{"compound": "Co8 P8 Se3 Te5", "space_group": "P1", "system": "(001) in-plane biaxial strain of -2%", "method": "HSE06 hybrid DFT", "longest distance from Se to its first shell of neighbours [Å]": 2.545}